{"formula": "SnZrTi2O8", "sg": "P422, no. 89", "xc": "CHGNet 0.3.0 (machine-learned potential)", "unit cell volume [Å³]": 130.1, "number of formula units Z": 1}
{"formula": "TaPtB", "sg": "Cmcm, no. 63", "xc": "DFT-r2SCAN", "unit cell volume [Å³]": 151.0, "number of atoms in the cell": 12}
{"formula": "Pb7Si3C4", "sg": "R3m, no. 160", "xc": "DFT-r2SCAN", "unit cell volume (hexagonal axes, Z = 3) [Å³]": 944.5, "volume per atom [Å³]": 22.49}
{"formula": "Zr2WReS8", "sg": "Pmm2", "xc": "vdW-DF3-opt2", "unit cell volume (12 atoms) [Å³]": 234.8}
{"formula": "Mg2AgGaSeS3", "sg": "Cm, no. 8", "xc": "DFT-PBEsol", "unit cell volume [Å³]": 360.3, "number of formula units Z": 2}
{"formula": "BeGeAs2", "sg": "I-42d, no. 122", "xc": "DFT-r2SCAN", "unit cell volume (Z = 4) [Å³]": 317.3}
{"formula": "MgZnSn2Se3Te", "sg": "Cm, no. 8", "xc": "AM05", "unit cell volume [Å³]": 433.9, "number of formula units Z": 2}
{"formula": "Mg4Cu2In", "sg": "R-3m", "xc": "DFT-PBEsol", "unit cell volume (hexagonal axes, Z = 3) [Å³]": 387.1}